Simulation summary

formula; symmetry; system; functional; formation energy [eV]
In4AlN5; C2221; neutral V_N defect, N-rich chemical potentials; DFT (r2SCAN); 0.7